{"compound": "Ta3GaSi", "space_group": "Cmmm, #65", "system": "(001) face, slab: large", "method": "DFT (r2SCAN)", "OH adsorption energy using the regularized-restored SCAN (r²SCAN) functional [eV]": -2.281}